At the r2SCAN, harmonic level, AlRh(BO3)2 (space group R-3) (element: Al) shows a r2SCAN ratio of the top to the bottom of the first phonon gap (1 if gapless) of 1.19, a r2SCAN ZPE of 110.8 meV/atom, a phonon entropy at 298 K calculated with r2SCAN of 103 J/(mol K), a centroid of the Al-projected phonon DOS calculated with r2SCAN of 405 cm⁻¹, an average force constant of the Al atoms from the r2SCAN meta-GGA of 289 N/m and an RMS displacement of Al along one axis at 0 K (r2SCAN) of 0.0418 Å.

At the r2SCAN, harmonic level, CsSrAs (space group P4/nmm, tetragonal) (element: Sr) shows a r2SCAN ratio of the top to the bottom of the first phonon gap (1 if gapless) of 1, a r2SCAN ZPE of 16.4 meV/atom, a phonon entropy at 298 K calculated with r2SCAN of 152.7 J/(mol K), a centroid of the Sr-projected phonon DOS calculated with r2SCAN of 111 cm⁻¹, an average force constant of the Sr atoms from the r2SCAN meta-GGA of 72 N/m and an RMS displacement of Sr along one axis at 0 K (r2SCAN) of 0.047 Å.

At the r2SCAN, harmonic level, TaPdAu (space group Pnma, orthorhombic) (element: Au) shows a r2SCAN ratio of the top to the bottom of the first phonon gap (1 if gapless) of 1, a r2SCAN ZPE of 23.9 meV/atom, a phonon entropy at 298 K calculated with r2SCAN of 115.5 J/(mol K), a centroid of the Au-projected phonon DOS calculated with r2SCAN of 116 cm⁻¹, an average force constant of the Au atoms from the r2SCAN meta-GGA of 171 N/m and an RMS displacement of Au along one axis at 0 K (r2SCAN) of 0.0288 Å.

According to r2SCAN, harmonic, KAgS (space group P6_3/mmc, hexagonal) (element: K) has a r2SCAN ratio of the top to the bottom of the first phonon gap (1 if gapless) of 1.04, a r2SCAN ZPE of 24.5 meV/atom, a phonon entropy at 298 K calculated with r2SCAN of 121.8 J/(mol K), a centroid of the K-projected phonon DOS calculated with r2SCAN of 116 cm⁻¹, an average force constant of the K atoms from the r2SCAN meta-GGA of 33 N/m and an RMS displacement of K along one axis at 0 K (r2SCAN) of 0.0635 Å.

At the r2SCAN, harmonic level, Co2(CN2)3 (space group R-3c, rhombohedral) shows a r2SCAN ratio of the top to the bottom of the first phonon gap (1 if gapless) of 1.02, a r2SCAN ZPE of 120.8 meV/atom and a phonon entropy at 298 K calculated with r2SCAN of 129 J/(mol K).

At the r2SCAN+rVV10, harmonic level, Th(BH4)4 (space group I-42m, tetragonal) shows a r2SCAN ratio of the top to the bottom of the first phonon gap (1 if gapless) of 1.22, a r2SCAN ZPE of 212.0 meV/atom, a phonon entropy at 298 K calculated with r2SCAN of 164 J/(mol K) and a harmonic heat capacity at 298 K by r2SCAN of 187 J/(mol K).

According to r2SCAN, harmonic, LiBF4 (space group I41/amd) has a r2SCAN ratio of the top to the bottom of the first phonon gap (1 if gapless) of 1.18, a r2SCAN ZPE of 78.9 meV/atom and a phonon entropy at 298 K calculated with r2SCAN of 126.6 J/(mol K).

At the r2SCAN+rVV10, harmonic level, Fr2CdSnPo4 (space group C2, monoclinic) shows a r2SCAN ratio of the top to the bottom of the first phonon gap (1 if gapless) of 1.24, a r2SCAN ZPE of 12.4 meV/atom and a phonon entropy at 298 K calculated with r2SCAN of 472.8 J/(mol K).

According to r2SCAN, harmonic, tantalum(V) oxide (Ta2O5) (space group I-4, tetragonal) has a r2SCAN ratio of the top to the bottom of the first phonon gap (1 if gapless) of 1.01, a r2SCAN ZPE of 69.1 meV/atom and a phonon entropy at 298 K calculated with r2SCAN of 142.1 J/(mol K). As measured, Ta2O5 (β) has a standard entropy of 143.1 J/(mol K) (298 K).

At the r2SCAN, harmonic level, RaPb2F6 (space group Immm, orthorhombic) shows a r2SCAN ratio of the top to the bottom of the first phonon gap (1 if gapless) of 1.17, a r2SCAN ZPE of 28.6 meV/atom and a phonon entropy at 298 K calculated with r2SCAN of 339.3 J/(mol K).

According to r2SCAN, harmonic, VAlB4 (space group Immm) has a r2SCAN ratio of the top to the bottom of the first phonon gap (1 if gapless) of 1, a r2SCAN ZPE of 100.5 meV/atom and a phonon entropy at 298 K calculated with r2SCAN of 66.0 J/(mol K).

At the r2SCAN+rVV10, harmonic level, Re3SnAs6 (space group I4/mmm, tetragonal) (element: Sn) shows a r2SCAN ratio of the top to the bottom of the first phonon gap (1 if gapless) of 1, a r2SCAN ZPE of 35.0 meV/atom, a phonon entropy at 298 K calculated with r2SCAN of 296 J/(mol K), a centroid of the Sn-projected phonon DOS calculated with r2SCAN of 156 cm⁻¹, an average force constant of the Sn atoms from the r2SCAN meta-GGA of 194 N/m and an RMS displacement of Sn along one axis at 0 K (r2SCAN) of 0.0323 Å.

According to r2SCAN+rVV10, harmonic, Mg2WTe2Cl4 (space group R3m) has a r2SCAN ratio of the top to the bottom of the first phonon gap (1 if gapless) of 1.05, a r2SCAN ZPE of 34.7 meV/atom and a phonon entropy at 298 K calculated with r2SCAN of 283.5 J/(mol K).

According to r2SCAN+D3, harmonic, LiCl·6H2O (space group C2, monoclinic) has a r2SCAN ratio of the top to the bottom of the first phonon gap (1 if gapless) of 1.48, a r2SCAN ZPE of 216.3 meV/atom, a phonon entropy at 298 K calculated with r2SCAN of 266 J/(mol K) and a harmonic heat capacity at 298 K by r2SCAN of 248 J/(mol K).

According to r2SCAN+rVV10, harmonic, Fr2PoI4Br2 (space group I4/mmm, tetragonal) has a r2SCAN ratio of the top to the bottom of the first phonon gap (1 if gapless) of 1.5, a r2SCAN ZPE of 12.4 meV/atom and a phonon entropy at 298 K calculated with r2SCAN of 524.7 J/(mol K).

According to r2SCAN, harmonic, ThB2C (space group Pmma, orthorhombic) has a r2SCAN ratio of the top to the bottom of the first phonon gap (1 if gapless) of 1.44, a r2SCAN ZPE of 87.5 meV/atom and a phonon entropy at 298 K calculated with r2SCAN of 66.4 J/(mol K).

At the r2SCAN, harmonic level, Ac2PI (space group R-3m, rhombohedral) shows a r2SCAN ratio of the top to the bottom of the first phonon gap (1 if gapless) of 2.09, a r2SCAN ZPE of 22.1 meV/atom, a phonon entropy at 298 K calculated with r2SCAN of 178.0 J/(mol K) and a harmonic heat capacity at 298 K by r2SCAN of 96.0 J/(mol K).

At the r2SCAN, harmonic level, Ba2B6O11 (space group Fdd2) shows a r2SCAN ratio of the top to the bottom of the first phonon gap (1 if gapless) of 1.03, a r2SCAN ZPE of 112.9 meV/atom and a phonon entropy at 298 K calculated with r2SCAN of 258 J/(mol K).

According to r2SCAN, harmonic, fluorite-type rhodium dihydride (RhH2) (at: L) has a r2SCAN ratio of the top to the bottom of the first phonon gap (1 if gapless) of 1.7, a r2SCAN ZPE of 110.3 meV/atom, a phonon entropy at 298 K calculated with r2SCAN of 45.6 J/(mol K), a harmonic heat capacity at 298 K by r2SCAN of 40.8 J/(mol K) and a r²SCAN minimum phonon frequency at L (imaginary frequencies reported as negative) of 92 cm⁻¹.

At the r2SCAN+rVV10, harmonic level, Cs2PoI6 (space group Fm-3m, cubic) (element: Cs) shows a r2SCAN ratio of the top to the bottom of the first phonon gap (1 if gapless) of 1.65, a r2SCAN ZPE of 11.5 meV/atom, a phonon entropy at 298 K calculated with r2SCAN of 539.1 J/(mol K), a centroid of the Cs-projected phonon DOS calculated with r2SCAN of 38 cm⁻¹ and an average force constant of the Cs atoms from the r2SCAN meta-GGA of 12 N/m.

According to r2SCAN, harmonic, spinel ZnCo2S4 has a r2SCAN ratio of the top to the bottom of the first phonon gap (1 if gapless) of 1, a r2SCAN ZPE of 51.2 meV/atom and a phonon entropy at 298 K calculated with r2SCAN of 153.3 J/(mol K).

At the r2SCAN, harmonic level, RbBaBi (space group Pnma, orthorhombic) (element: Ba) shows a r2SCAN ratio of the top to the bottom of the first phonon gap (1 if gapless) of 1, a r2SCAN ZPE of 11.6 meV/atom, a phonon entropy at 298 K calculated with r2SCAN of 171.9 J/(mol K), a centroid of the Ba-projected phonon DOS calculated with r2SCAN of 75 cm⁻¹, an average force constant of the Ba atoms from the r2SCAN meta-GGA of 51 N/m and an RMS displacement of Ba along one axis at 0 K (r2SCAN) of 0.0457 Å.

According to r2SCAN+rVV10, harmonic, lanthanum metaborate (LaB3O6) (space group C2/c, monoclinic) has a r2SCAN ratio of the top to the bottom of the first phonon gap (1 if gapless) of 1.01, a r2SCAN ZPE of 111.1 meV/atom and a phonon entropy at 298 K calculated with r2SCAN of 137 J/(mol K).

At the r2SCAN+rVV10, harmonic level, diberyllium carbide (Be2C) (space group Fm-3m, cubic) shows a r2SCAN ratio of the top to the bottom of the first phonon gap (1 if gapless) of 1, a r2SCAN ZPE of 116.6 meV/atom and a phonon entropy at 298 K calculated with r2SCAN of 18.9 J/(mol K). Measurements on Be2C (Fm-3m) find a standard entropy of 16.3 J/(mol K) (298 K).